Crystal  Space group  Case  Functional  ΔE$_{ads}$ of H* (DFT, BEEF-vdW) [eV]  BEEF-vdW adsorption energy of CO [eV]  BEEF-vdW adsorption energy of H relative to that of CO [eV]
CrMo$_2$B$_2$  P4/mbm, no. 127  (201) surface  BEEF-vdW, on RPBE's structures  -0.71  -1.72  1.02
Pt4Si3As  P21  (100) surface, slab: large  BEEF-vdW, on RPBE's structures  -0.61  -0.43  -0.19